Simulation summary

Calculations on BaMoF$_{6}$ [R$\bar{3}$] with optB88-vdW yield a net magnetic moment of 2.0 μB/formula unit. Calculations on ZrVGe$_{2}$ [P4/mmm] with DFT-LDA yield a total spin moment of 0.00 μB per formula unit. Calculations on Ga$_{3}$AsTe$_{3}$ [R3m] with r2SCAN+rVV10 yield a magnetic moment per formula unit of 0.00 μB. Calculations on Zn$_{3}$SeS$_{2}$ [Cc] with r2SCANh yield a net moment per formula unit of 0.00 μB. Calculations on BaLa$_{2}$SBr$_{4}$ [I4/mcm] with HSE06+D3 yield a magnetic moment of 0.00 μB/formula unit. Calculations on Ni$_{2}$Pt [Pm] with r²SCAN yield a magnetic moment of 2.00 μB/formula unit. Calculations on CsK$_{2}$V$_{8}$O$_{17}$ [Cm] with PBE+U (remark: another spin order may be lower) yield a magnetic moment of 8.99 μB/formula unit. Calculations on Sr$_{2}$PrInTe$_{5}$ [Cmc2$_{1}$] with r2SCAN+rVV10 (remark: 4f moments left out) yield a magnetic moment of 0.00 μB per formula unit.